First-principles data

According to MACE-MPA-0 (machine-learned potential), MoN2Ru in No. 164 has a unit cell volume of 39.33 Å³ and a number of formula units Z of 1.
At the DFT-r2SCAN level, C6Nb5Sc in No. 123 shows a unit cell volume (12 atoms) of 136.4 Å³.
According to DFT-r2SCAN, GeMn2Na2S6 in No. 12 has a unit cell volume of 442.9 Å³ and a number of formula units Z of 2.
According to DFT-PBEsol, Mo3Pd in Pm-3n has a unit cell volume of 120.7 Å³ and a number of atoms in the cell of 8.
According to vdW-DF3-opt1, AgCuPbY in No. 216 has a unit cell volume (Z = 4) of 324.8 Å³.
According to HISS, gamma-TiAl in P4/mmm has a unit cell volume of 31.86 Å³ and a number of formula units Z of 1.
According to PET-MAD-S 1.6+D3(BJ) (machine-learned potential), ordered Cd0.4Zn0.6Se0.2S0.2Te0.6 in No. 8 has a unit cell volume of 1095 Å³, a number of atoms in the cell of 40 and a volume per atom of 27.38 Å³.
At the DFT (LDA) level, Ba2S3Sn in No. 164 shows a unit cell volume (Z = 1) of 171.1 Å³.